With PBEsol, we obtain for AlCuTi2 (P4/mmm, No. 123) a cell volume V (4 atoms) of 58.56 Å³ and a volume per atom of 14.64 Å³.

With r2SCAN+SOC, we obtain for Nb4Ti (Fmmm, No. 69) a cell volume V of 356.1 Å³ and a number of atoms in the cell of 20.